Calculated properties

Task: estimate the LDA result for MgNbRuAl [#216].
Answer: Poisson's ratio (Hill average) 0.312, longitudinal speed of sound in a polycrystal 6.331 km/s, transverse speed of sound in a polycrystal 3.308 km/s and elastic Debye temperature 447.6 K